{"formula": "NiTiSnS₃ (nickel titanium tin sulfide)", "sg": "P2₁/m", "xc": "r2SCAN", "E_form [eV per atom]": -0.87}
{"formula": "double perovskite Sr₂CrTaO₆", "case": "spins ferromagnetic", "xc": "HSE06", "net magnetization [μ_B/atom]": 0.30}
{"formula": "Mg-Au-Zn-Ga compound MgAuZnGa", "sg": "R3m", "xc": "r2SCAN", "calculated electronic band gap [eV]": 0.00}
{"formula": "Cu₂CdGeSe₂S₂", "sg": "C2", "case": "interstitial H (Hᵢ), in the growth that favours it most", "xc": "r2SCAN with HSE06 band edges", "formation energy E_f of the defect with charge +1 for a Fermi level at the top of the valence band [eV]": 0.92, "formation energy E_f of the defect with charge -1 for a Fermi level at the top of the valence band [eV]": 3.08}